formula  symmetry  theory  spin magnetisation [T]
Ni3Pt4Al  I4/mmm, no. 139  r²SCAN + spin-orbit coupling  0.37
CoPd8Zn2  C2/m  r²SCAN + spin-orbit coupling  0.24
TiFe4Ga3  Pmmm, no. 47  r²SCAN + spin-orbit coupling  0.99
NiRh5Ga4  P4/mmm, no. 123  r²SCAN + spin-orbit coupling  0.15
CrNiIr2  P4/mmm, no. 123  r²SCAN + spin-orbit coupling  0.31
V6Cr5Ru  Immm, no. 71  r²SCAN + spin-orbit coupling  0.19
Hf6MoFe5  Cmmm  r²SCAN + spin-orbit coupling  0.12